compound & space group & case & method & remark & computed band gap [eV] \\
\hline
SrAg$_2$PbCl$_6$ & R-3 & uniaxially strained by -1.5% along [1-100] & hybrid DFT (HSE06) & doubtful: the k-points may have missed a band edge, or a crossing of bands & 4.63 \\